Calculated properties

hexagonal dimanganese nitride (P6_3/mmc, hexagonal), under biaxial strain of +1.2% in the (0001) plane / HSE06 / volume per atom 8.6 A^3/atom
ScGaAl2O6 (C2/c) / r2SCAN / minimum aluminum–oxygen bond distance d_min 1.75 Å / minimum gallium–oxygen bond distance d_min 1.92 Å / minimum scandium–oxygen bond distance d_min 2.03 Å